tetragonal FeCo₃ in P4/mmm, (102) surface plane, outermost layer FeCo₃, subsurface FeCo₃ by r²SCAN => on-site magnetic moment μ of the outermost Co atoms 1.98 μB, on-site magnetic moment μ of the outermost Fe atoms 3.07 μB
tetragonal LaMnIrSi₂ in I-4m2, (001) surface plane, outermost layer a half-occupied layer of La, subsurface Si by r²SCAN => on-site magnetic moment μ of the outermost Mn atoms 3.22 μB